First-principles data

PET-OMat-S (machine-learned potential) predicts that SnPt2SeS2 (space group C2/m) (remark: without LO-TO splitting) has a highest zone-center phonon frequency of 352 cm⁻¹.

r2SCAN + spin-orbit coupling predicts that CrFe2B4 (space group Immm) has an orbital moments (spins along b, Cr) of 0.000 μB.

r²SCAN predicts that SrB4Se7 (space group Pmn2_1) has a bulk over shear modulus of 1.35, a longitudinal sound speed of 4.74 km/s, a transverse sound speed of 2.89 km/s, a mean sound speed of 3.19 km/s, a Debye temperature of 354 K and a minimum lattice thermal conductivity of 0.81 W/(m K).

r²SCAN predicts that Mg2Au6Ga (space group P4_2/mnm) has a nearest neighbours (Au–Ga) of 2.65 Å and a nearest neighbours (Mg–Au) of 2.77 Å.

r²SCAN predicts that SrCaLaBiO6 (space group Pc) has an energy above hull of 0.0 meV/atom, a cohesive energy of 5.36 eV/atom, a density of 6.37 g/cm³ and a formation energy with spin-orbit coupling of -2.600 eV/atom.

GW (G0W0 from r2SCAN) gives SrCa(CO3)2 (space group Pmc21) a calculated least direct gap of 8.40 eV, a quasiparticle weight at valence top of 0.80, a quasiparticle weight at conduction bottom of 0.87, a calculated band gap with spin-orbit coupling of 8.31 eV and a calculated least direct gap with spin-orbit coupling of 8.40 eV.

PBEsol predicts that KSnSe3 (space group P-1) has a transverse speed of sound in a polycrystal of 1.291 km/s and an elastic Debye temperature of 136.9 K.

HISS gives HgBe4Se2Te3 (space group R3m) a mean electron effective mass of 0.40 electron masses.